Simulation summary

compound & symmetry & theory & unit cell volume [Å³] & number of formula units Z \\
\hline
monoclinic LaO$_{14}$ScSi$_4$Y$_2$ & C2 & MACE-MPA-0 (machine-learned potential) & 588.1 & 2 \\